formula  space group  theory  states at the Fermi level [per eV per atom]
scandium niobium tin carbide (ScNb₃Sn₂C₂)  P3m1, No. 156  r2SCAN meta-GGA  0.40
Sr-Rh-Zn compound SrRhZn  P4/nmm, No. 129  r2SCAN meta-GGA  0.37